Computed values

r2SCAN gives Zr4AsTe5 [C2/m] a magnetic moment per formula unit of 0.00 μB.